DFT results

* La4Y3ScS8 in R-3m: DFT-r2SCAN reflectance (450 nm) 24 %, reflectance (550 nm) 44 %, reflectance (633 nm) 69 %, reflectance (650 nm) 73 %
* ScO in P63/m: DFT-r2SCAN reflectance (450 nm) 24 %, reflectance (550 nm) 29 %, reflectance (633 nm) 32 %, reflectance (650 nm) 34 %